1. MnNi5 intermetallic (Cmmm): r2SCAN + spin-orbit coupling spin part of the magnetisation 1.24 T
2. Na2PdH4 (I4/mmm), (100) surface, 13.1 Å film: PBEsol theoretical direct gap E_g,dir 2.169 eV
3. sodium silver fluoride Na4AgF5 (Immm), S_F defect, 2d position, fractional coordinates 0.5, 0, 0.5: r2SCAN with HSE06 band edges (remark: further charges may be stable) emission FWHM at room temperature for electron capture in charge state 0 0.59 eV
4. MgGaAl intermetallic (P-6m2): r2SCAN plasma frequency ω_p 8.91 eV, rms electron group velocity at E_F 12.9 ×10⁵ m/s, ρλ 8.56 ×10⁻¹⁶ Ω m², smallest principal plasma frequency 8.61 eV, Drude plasma energy (maximum over directions) 9.05 eV, resistivity × MFP along the best axis 8.37 ×10⁻¹⁶ Ω m²
5. Gd3As2Te (P-3m1): r2SCAN ρ 7.67 g/cm^3, decomposition energy ΔE_d (compound minus competing phases) -9 meV per atom, cohesive energy E_c 5.09 eV atom⁻¹, N(E_F) 0.30 per eV per atom
6. Na3SeO4H (P-43m): LDA lowest optical-branch frequency at the BZ center (negative for an imaginary mode) 134.8 cm^-1, orientationally averaged electronic relative permittivity ε_r,∞ 3.393, long-wavelength refractive index n_∞ averaged over polarisation directions 1.842, refractive index difference n_e − n_o 0.000
7. Ti2FeNiSb2 (R3m), (01-12) surface, ending in 2 Ti over FeNi: r2SCAN E_vac − E_F 3.60 eV
8. BaIrxRh1−xIn2 (x = 0.75) (Cmcm), random-alloy phase: r2SCAN E_form -0.53 eV atom⁻¹
9. Ge24Sb8S50Te18 glass: r2SCAN+rVV10 (remark: a learned potential made the glass; this method failed its lab check; its conductivities tend to be low) Allen-Feldman thermal conductivity at room temperature 0.168 W/m-K, thermal diffusivity a (T = 300 K) 0.130 mm²/s
10. kesterite Ag2ZnGeS4, F_S defect: r2SCAN with HSE06 band edges 0–0 transition energy for hole capture starting from charge state -1 1.12 eV, relaxation energy for hole capture in charge state -1 0.33 eV, mean phonon energy E_ph for capture of a hole by the -1 charge state 21 meV, classical activation barrier to radiationless hole capture at a centre of charge -1 0.46 eV, vertical emission energy for radiative hole capture by the -1 state 0.79 eV, emission bandwidth at room temperature for hole capture by a center of charge -1 0.32 eV
11. CaCoF6 (R-3m): PBEsol net spin moment 0.12 μB/atom
12. sodium lithium zinc oxide NaLiZnO2 (P3m1): WC cell volume per atom 10.8 Å^3/atom